First-principles data

Formula & Symmetry & Functional & Isochoric heat capacity (50 K) [J/(mol K)] & Isochoric heat capacity (100 K) [J/(mol K)] & Isochoric heat capacity (200 K) [J/(mol K)] & Isochoric heat capacity (298 K) [J/(mol K)] & Isochoric heat capacity (600 K) [J/(mol K)] & Isochoric heat capacity (1000 K) [J/(mol K)] & measured \\
\hline
Pt$_2$NiZnO$_6$ & Cmmm & r²SCAN+U & 24 & 67 & 135 & 179 & 227 & 241 & - \\
GaAl4P5 & Imm2 & r2SCAN & 29 & 86 & 170 & 207 & 237 & 245 & - \\
FeGaF6 & R-3 & r²SCAN+U & 23.2 & 72.8 & 135.2 & 163.2 & 188.8 & 195.2 & - \\
ZnAgY$_2$As$_2$O$_2$ & P$\bar{4}$m2 & r2SCAN & 59.2 & 113.6 & 160.8 & 178.4 & 193.6 & 197.6 & - \\
NiNaIO$_6$ & P312 & r2SCAN & 19.8 & 56.7 & 119.7 & 159.3 & 203.4 & 216.9 & - \\
Ba3Mn2ZrO9 & P63/mmc & r²SCAN+U & 51 & 130 & 242 & 297 & 351 & 366 & - \\
Fe$_3$Si (triiron silicide) & Fm$\bar{3}$m & r2SCAN & 12.8 & 44.0 & 78.0 & 88.8 & 96.8 & 98.8 & heat capacity 23.5 cal/(mol K) (298 K) \\
ZnRhZr$_4$ & P4/mmm & r2SCAN & 52.8 & 106.8 & 136.8 & 143.4 & 148.2 & 148.8 & - \\
L12 Pd$_3$Ti & - & r2SCAN & 27.6 & 66.4 & 89.2 & 94.8 & 98.4 & 99.2 & - \\
SnCaSr & Pnma & r2SCAN & 36.3 & 59.4 & 70.2 & 72.6 & 74.4 & 74.7 & - \\
CsCl-type thallium iodide (TlI) & Pm$\bar{3}$m & r²SCAN+rVV10 & 42.6 & 47.8 & 49.4 & 49.6 & 49.8 & 49.8 & TlI (Cmcm): heat capacity 52.51 J/(mol K) (298 K) \\
C15b Ni$_5$Zr & - & r2SCAN & 33.0 & 85.2 & 126.0 & 138.0 & 146.4 & 148.8 & - \\
ZnCu$_2$GeSe$_2$S$_2$ & Pmn2$_1$ & r2SCAN & 59.2 & 119.2 & 169.6 & 184.8 & 196.0 & 198.4 & - \\
SmO$_2$H$_2$Cl & Pnma & r2SCAN & 19.8 & 46.8 & 81.6 & 100.8 & 123.0 & 131.4 & - \\
FeKSe$_2$ & C2/c & r²SCAN+rVV10 & 41.6 & 70.4 & 89.6 & 94.8 & 98.4 & 99.2 & - \\
IrZnSr$_2$O$_6$ & I4/m & r2SCAN & 45 & 104 & 172 & 204 & 235 & 244 & - \\
Ni$_2$Sr$_3$O$_5$ & Immm & r²SCAN+U & 31 & 99 & 176 & 209 & 238 & 245 & - \\
La2MnZnAs2O2 & P-4m2 & r2SCAN & 52.8 & 113.6 & 164.0 & 181.6 & 194.4 & 197.6 & - \\
SnPO$_4$F & Pnma & r2SCAN & 19.6 & 50.4 & 93.1 & 118.3 & 152.6 & 165.2 & - \\
KTb2CuS4 & Cmcm & r2SCAN & 59.2 & 122.4 & 172.0 & 186.4 & 196.0 & 198.4 & - \\
Ni$_2$CaO$_4$ & P2/c & r²SCAN+U & 11.2 & 42.7 & 100.1 & 131.6 & 161.7 & 169.4 & - \\
ZrGaSbO$_6$ & P4$_2$nm & r2SCAN & 18.0 & 61.2 & 128.7 & 166.5 & 206.1 & 217.8 & - \\
CaNbSi2O7 & C2 & r2SCAN & 22 & 69 & 142 & 185 & 242 & 261 & - \\
hexagonal gadolinium hydroxide (Gd(OH)3) & - & r2SCAN & 15.4 & 42.7 & 86.8 & 111.3 & 137.2 & 148.4 & - \\